Computed values

1. Cs2Hg3I8 in Cm: RPBE (remark: it relaxed far from the starting structure) unit cell volume (Z = 2) 1638 Å³
2. tetragonal Ag2InGaSe4 (silver indium gallium selenide) in I-4: PBEsol volume of the unit cell 412.2 Å³, number of formula units Z 2
3. tetragonal W3LaSrNaO12 in I-4: HSE06 volume of the conventional unit cell (72 atoms) 1038 Å³
4. LiPdGa2 in Fm-3m: LDA unit cell volume (Z = 4) 217.6 Å³